First-principles data

| Formula | Space group | Functional | Remark | Result |
|---|---|---|---|---|
| VSiCSn | R3m, rhombohedral | rev-vdW-DF2 | - | cell volume V (hexagonal axes) 187.0 Å³; number of formula units Z 3 |
| BaRh2B2 | I4/mmm, tetragonal | PBEsol | - | conventional cell volume (10 atoms) 169.7 Å³ |
| RbIn2Sn2Cl7 | Imm2, orthorhombic | r²SCAN+rVV10 | - | unit cell volume 781.4 Å³; number of atoms in the cell 24; volume per atom 32.56 Å³ |
| Cs2LiAlCl6 | Fm-3m, cubic | WC | - | unit cell volume 994.2 Å³; number of formula units Z 4 |
| Ti2Co3NiSi4 | C222, orthorhombic | PET-OMat-S (machine-learned potential) | - | conventional cell volume (20 atoms) 257.2 Å³ |
| CdO | P4_2/mnm, tetragonal | PBE | - | unit cell volume 143.0 Å³; number of atoms in the cell 8 |
| PdAu6 | P4/mmm, tetragonal | PBEsol | - | conventional cell volume (7 atoms) 125.3 Å³ |
| NpNi4Au | F-43m, cubic | r²SCAN | - | volume of the unit cell 332.9 Å³; number of atoms in the cell 24; volume per atom 13.87 Å³ |
| Cu12Nb4Te15Se | R3m | HSEsol | - | conventional cell volume (hexagonal axes) 2458 Å³; number of atoms in the cell 96 |
| NbTaSi | I4/mmm, tetragonal | PET-OMat-S (machine-learned potential) | - | conventional cell volume 202.6 Å³; number of atoms in the cell 12 |
| trigonal Te | - | LAK | doubtful: it relaxed to a cell whose proportions differ from the given one's by over 8% | unit-cell volume (3 atoms) 126.3 Å³ |
| B2 RuAl | Pm-3m, cubic | r²SCAN | - | conventional cell volume 26.48 Å³; number of atoms in the cell 2 |
| LiInSn2Sb4 | I-42m, tetragonal | r²SCAN+rVV10 | - | unit cell volume 533.1 Å³; number of formula units Z 2 |
| lonsdaleite (C) | P63/mmc | rSCAN | - | unit-cell volume (4 atoms) 22.53 Å³; volume per atom 5.632 Å³ |
| AuAg2Sb | P-3m1, trigonal | PBEsol | - | cell volume 76.83 Å³; number of formula units Z 1 |
| CaTi2O5 | Pmmn, orthorhombic | HSE06 | - | unit cell volume 208.2 Å³; number of formula units Z 2 |
| Nb5RuSi2 | P-4m2, tetragonal | PBEsol | - | unit cell volume 124.4 Å³; number of formula units Z 1; volume per atom 15.55 Å³ |
| S | P3_121, trigonal | PBE+D3(BJ) | doubtful | unit cell volume 70.00 Å³; number of atoms in the cell 3 |
| InScBN3 | Cm | PET-OMAD-S+D3(BJ) (machine-learned potential) | - | unit cell volume (Z = 2) 133.5 Å³ |
| BiBr2F | Immm, orthorhombic | r²SCAN+rVV10 | - | volume of the conventional unit cell (8 atoms) 235.7 Å³ |
| BaPt | P6_3/mmc, hexagonal | r²SCAN+rVV10 | - | volume of the unit cell 119.5 Å³; number of atoms in the cell 4 |
| Ni2AuAl | F-43m | LDA | - | unit cell volume 199.9 Å³; number of formula units Z 4 |
| Y2O | I41/amd | MACE-MPA-0 (machine-learned potential) | - | unit cell volume 241.4 Å³; number of atoms in the cell 12 |
| Sc4Bi3Se | Cmmm, orthorhombic | r²SCAN | - | unit cell volume (16 atoms) 407.2 Å³; volume per atom 25.45 Å³ |
| TbPdSb | P6_3mc, hexagonal | PBE | - | volume of the conventional unit cell 137.2 Å³; number of formula units Z 2 |
| Sc2PdNi3Al2 | P3m1, trigonal | r²SCAN | - | unit cell volume (Z = 1) 120.6 Å³ |
| MgYAg2Si2 | P-3m1, trigonal | PET-OMat-S (machine-learned potential) | - | unit cell volume (Z = 1) 113.8 Å³; volume per atom 18.97 Å³ |
| Ca2RuN2 | I4/mmm, tetragonal | MACE-MPA-0 (machine-learned potential) | - | volume of the conventional unit cell 166.3 Å³; number of formula units Z 2; volume per atom 16.63 Å³ |
| Na6O2BrI | P4/mmm, tetragonal | SevenNet-0 (machine-learned potential) | - | cell volume 203.3 Å³; number of formula units Z 1 |
| Ca2ZrHfO6 | I4/m | r²SCAN | - | cell volume V 261.2 Å³; number of formula units Z 2; volume per atom 13.06 Å³ |
| Ba5Sb4 | Cmce, orthorhombic | r²SCAN+rVV10 | - | unit cell volume (36 atoms) 1466 Å³ |
| Sr3TeO6 | P2_1/c, monoclinic | r²SCAN | - | conventional cell volume (20 atoms) 298.0 Å³ |